DFT results

At the PBEsol level, Mg2Ru2Ge (P4/mbm, #127) shows a cell volume (Z = 2) of 164.5 Å³ and a volume per atom of 16.45 Å³. According to r²SCAN, Gd2Tl (P63/mmc, #194) has a unit cell volume (Z = 2) of 174.3 Å³ and a volume per atom of 29.05 Å³. According to MACE-MPA-0 (machine-learned potential), MgZnMo2As4 (P-3m1) (remark: doubtful: it relaxed to a cell whose proportions differ from the given one's by over 8%) has a unit-cell volume of 143.6 Å³ and a number of formula units Z of 1. At the r²SCAN+rVV10 level, In2IrO6 (P42/mnm, #136) shows a unit cell volume of 219.1 Å³ and a number of atoms in the cell of 18. According to PBEsol, La6SbAs5 (C2/m) has a unit-cell volume of 703.8 Å³ and a number of atoms in the cell of 24. According to PBEsol, InAlGa4As6 (P3m1, #156) has a cell volume (12 atoms) of 283.2 Å³. According to r²SCAN, BaSI (Immm, #71) has a volume of the unit cell of 477.7 Å³, a number of formula units Z of 4 and a volume per atom of 39.81 Å³. According to r²SCAN, Sr2IrSnN (P4/mmm, #123) has a volume of the unit cell (5 atoms) of 119.8 Å³ and a volume per atom of 23.96 Å³. According to optB88-vdW, In3P2Sb (Imm2, #44) has a unit cell volume (12 atoms) of 359.2 Å³. At the r²SCAN+rVV10 level, ZrTiSe3Te (P3m1) shows a volume of the unit cell of 151.7 Å³ and a number of atoms in the cell of 6. At the r²SCAN level, Y2GaAl5 (Cmcm, #63) shows a conventional cell volume of 613.1 Å³ and a number of formula units Z of 4. According to r²SCAN, CrB2 (R-3m, #166) has a cell volume V (hexagonal axes, Z = 6) of 139.5 Å³. According to HISS, YPt5Te (P4/mmm, #123) has a cell volume (Z = 1) of 126.3 Å³. At the PBEsol level, MoCo (R-3m, #166) (remark: not the ground state) shows a cell volume (hexagonal axes, Z = 3) of 76.94 Å³. According to HSE06+D3(BJ), Sn2S3Se (P-1, #2) has a volume of the unit cell of 273.9 Å³ and a number of formula units Z of 2. According to r²SCAN+D3(BJ)-ATM, WMoSiN (Pmm2, #25) has a volume of the unit cell of 50.73 Å³, a number of formula units Z of 1 and a volume per atom of 12.68 Å³.